Calculated properties

Formula & Space group & Theory & Energy relative to the P1 ordering [meV/atom] \\
\hline
Cd2SnGeP3As & Cm & r2SCAN meta-GGA & 42.53 \\